Computed values

Task: estimate the HSE06+D3(BJ) result for TlAlSSe [Pm].
Answer: unit cell volume (8 atoms) 200.6 Å³

Q: What does DFT (LDA) give for monoclinic AsCa<sub>6</sub>I<sub>3</sub>P<sub>2</sub> [C2/m]?
A: The unit cell volume is 674.9 Å³, the number of formula units Z is 2 and the volume per atom is 28.12 Å³.

Task: estimate the MACE-MPA-0 (machine-learned potential) result for tetragonal lanthanum niobate [I4<sub>1</sub>/a].
Answer: unit cell volume 348.6 Å³, number of formula units Z 4 and volume per atom 14.53 Å³

Q: What does rVV10 give for rhombohedral FHOTh [R-3m]?
A: The unit cell volume (hexagonal axes, 24 atoms) is 315.8 Å³.

Task: estimate the DFT-HSE06 result for orthorhombic C<sub>2</sub>TaTi [Pmmn].
Answer: unit cell volume 84.10 Å³, number of atoms in the cell 8 and volume per atom 10.51 Å³

Q: What does DFT-PBEsol give for monoclinic Co<sub>4</sub>LuY<sub>3</sub> [Cm]?
A: The unit cell volume (16 atoms) is 301.8 Å³.

Q: What does DFT-HSE06 give for orthorhombic CdO<sub>5</sub>Sn<sub>2</sub> [Cmcm]?
A: The unit cell volume is 447.7 Å³ and the number of formula units Z is 4.

Q: What does MACE-MPA-0 (machine-learned potential) give for cubic silicon [Pm-3n]?
A: The unit cell volume is 114.9 Å³, the number of atoms in the cell is 8 and the volume per atom is 14.36 Å³.

Task: estimate the GFN1-xTB (tight binding) result for rhombohedral AlAs<sub>5</sub>B<sub>4</sub> [R3m].
Answer: unit cell volume (hexagonal axes, Z = 3) 437.7 Å³ and volume per atom 14.59 Å³

Task: estimate the PET-OMat-S (machine-learned potential) result for tetragonal GeIn<sub>2</sub>Te [I-42d].
Answer: unit cell volume (Z = 4) 547.1 Å³

Task: estimate the DFT-HSE06 result for AgSn3 [P4/mmm].
Answer: unit cell volume 97.95 Å³ and number of atoms in the cell 4

Task: estimate the DFT-r2SCAN result for monoclinic N<sub>4</sub>NbTa<sub>3</sub> [C2/m].
Answer: unit cell volume 340.8 Å³ and number of formula units Z 4

Task: estimate the PET-OMat-S (machine-learned potential) result for tetragonal FeHfNiSi<sub>2</sub> [I-4m2].
Answer: unit cell volume 134.8 Å³ and number of atoms in the cell 10

Q: What does optB88-vdW give for rhombohedral CRuW [R3m]?
A: The unit cell volume (hexagonal axes, 9 atoms) is 106.7 Å³.

Task: estimate the DFT-PBE result for tetragonal C<sub>2</sub>NbTi [P4/mmm].
Answer: unit cell volume 43.04 Å³ and number of formula units Z 1

Task: estimate the r2SCANh result for rhombohedral barium arsenate [R-3m].
Answer: unit cell volume (hexagonal axes) 613.1 Å³, number of formula units Z 3 and volume per atom 15.72 Å³

Q: What does SCAN give for tetragonal Ag<sub>2</sub>Ba<sub>3</sub>Lu<sub>2</sub>O<sub>5</sub>Te<sub>2</sub> [I4/mmm]?
A: The unit cell volume (Z = 2) is 576.5 Å³.

Q: What does DFT-PBEsol give for Pt [Fm-3m]?
A: The unit cell volume is 60.06 Å³ and the number of atoms in the cell is 4.

Q: What does r2SCAN+rVV10 give for rhombohedral Ba<sub>7</sub>Br<sub>2</sub>In<sub>4</sub>Sn<sub>6</sub>Zn<sub>2</sub> [R3m]?
A: The unit cell volume (hexagonal axes, Z = 3) is 2156 Å³.

Task: estimate the DFT-PBEsol result for rhombohedral Ca<sub>4</sub>LiSn<sub>2</sub> [R-3m].
Answer: unit cell volume (hexagonal axes) 626.3 Å³ and number of atoms in the cell 21

Task: estimate the rVV10 result for monoclinic At<sub>2</sub>Be [C2/c].
Answer: unit cell volume 438.3 Å³ and number of atoms in the cell 12

Task: estimate the DFT-r2SCAN result for orthorhombic AlCu<sub>2</sub>La<sub>2</sub> [Immm].
Answer: unit cell volume (10 atoms) 224.2 Å³

Task: estimate the r2SCAN+rVV10 result for LiBa(CO3)F [P-6].
Answer: unit cell volume 89.81 Å³ and number of formula units Z 1

Q: What does DFT-PBEsol give for orthorhombic Ge<sub>3</sub>Pd<sub>8</sub>Si [Pmm2]?
A: The unit cell volume is 173.3 Å³, the number of formula units Z is 1 and the volume per atom is 14.45 Å³.